- ZrZn4 (Fm-3m): r²SCAN cell volume V 1865 Å³, number of formula units Z 24